Q: What does r2SCAN give for α-gadolinium metaborate (at 600 K)?
A: The lattice thermal conductivity κL in the a direction is 3.6 W/m-K, the κ_lat (b axis) is 1.5 W/m-K and the κL,c is 1.4 W/m-K.

Q: What does r2SCAN give for CaRh4Si3 (P4/mmm)?
A: The hyperbolic window width is 0.00 eV and the mean interband ε″ (800–2500 nm) is 28.

Q: What does r2SCAN+U give for tricobalt tellurate (R3)?
A: The band-gap shift per unit pressure is 16.8 meV/GPa, the theoretical volume deformation potential of the band gap aV is -2.83 eV, the theoretical dE_g^dir/d ln V is -2.81 eV, the volume dependence of the magnetic moment, ∂ln m/∂ln V is 0.05 and the inverse volume compressibility is 168 GPa.

Q: What does r2SCAN+D3(BJ) give for calcium squarate (I41/amd)?
A: The cell volume per atom is 13.4 Å3/atom.

Task: estimate the r2SCAN+rVV10 shifted to the HSE06 gap result for C10H14O3 (P21).
Answer: absorption threshold for vertical transitions at α = 1 μm⁻¹ 4.63 eV, theoretical onset energy in excess of the band gap Eg 0.03 eV, absorption threshold for vertical transitions at α = 10 μm⁻¹ 4.68 eV, direct-transition absorption coefficient α(589 nm) 0.00 per μm and ideal solar cell efficiency for a 0.5 μm thick absorber with direct absorption only 0.0 %

Task: estimate the r2SCAN result for Sr4InGe3 (Pmm2).
Answer: mean interband ε″ (800–2500 nm) 8.0

Q: What does r2SCAN give for Y4CAsS2 (I4/mmm)?
A: The Y-4d N(EF) per eV per Y atom is 0.32, the C-2p N(EF) per eV per C atom is 0.10, the As-4s N(EF) per eV per As atom is 0.002, the As-4p N(EF) per eV per As atom is 0.098 and the S-3p N(EF) per eV per S atom is 0.034.

Q: What does r2SCAN+rVV10 give for orthorhombic PtSi(101) deposited on cubic LaAlO3(110) (remark: this method failed a lab check: work of separation)?
A: The ideal work of separation (W_sep) is 1.32 J/m².